Computed values

r²SCAN gives orthorhombic CaYNi2Ge4 in Amm2 a resistivity times mean free path along worst axis of 27.6 ×10⁻¹⁶ Ω m². r²SCAN gives PbGa2O5 in Cmcm an electrons per atom (filled shells, Pb 6s) of 0.9, a band centre from the valence band top (filled shells, Pb 6s) of -6.99 eV, an electrons per atom (filled shells, Pb 6p) of 0.9, a band centre from the valence band top (filled shells, Pb 6p) of -3.26 eV, an electrons per atom (filled shells, Ga 4s) of 0.5 and a band centre from the valence band top (filled shells, Ga 4s) of -5.38 eV. r²SCAN predicts that hexagonal Laves phase MgCo2 has a mean interband ε2 from 800 to 2500 nm of 34. GGA-PBEsol predicts that orthorhombic MoPd3 in Pmmn has a volume of 15 Å³/atom. r2SCAN+rVV10 with HSE06 band edges predicts that Nb incorporated on the Ti sublattice in triclinic CuTiPSe5 in P-1 (site 2i at 0.23 0.5 0.5, in the growth that favours it most) has a formation energy with Fermi level at valence band top (charge +1) of 0.05 eV and a formation energy with Fermi level at valence band top (charge 0) of 0.19 eV. r²SCAN predicts that hexagonal CaRh6SiP3 in P-6m2 has a resistivity times mean free path along worst axis of 22.9 ×10⁻¹⁶ Ω m². r2SCAN with HSE06 band edges gives a Zr vacancy defect in rhombohedral Sr2Zr7O16 in R-3 (site 18f at 0.0 0.37 0.89) a transition level above valence band (+1/0) of 1.49 eV, a transition level below conduction band (+1/0) of 4.18 eV, a transition level above valence band (0/-1) of 1.76 eV and a transition level below conduction band (0/-1) of 3.91 eV. HSE gives monoclinic Rb3La2AcSe6 in C2/m a calculated band gap of 3.1 eV. SevenNet-l3i5 (machine-learned potential) gives rhombohedral MgZn3S3Se in R3m an energy of formation of -0.9 eV/atom. r²SCAN gives rhombohedral Li3Cu3MnO8 in R-3m an energy above hull of 39 meV/atom, a cohesive energy of 4.24 eV/atom and a density of 4.77 g/cm³. r²SCAN predicts that orthorhombic Y2Pt3Ga5 in Cmc21 has a volume of 18 Å³/atom. r²SCAN predicts that Pd2AgSb2 in C2/m has a mean Bader charge (Pd) of -0.38 e, a mean Bader charge (Ag) of 0.04 e and a mean Bader charge (Sb) of 0.36 e.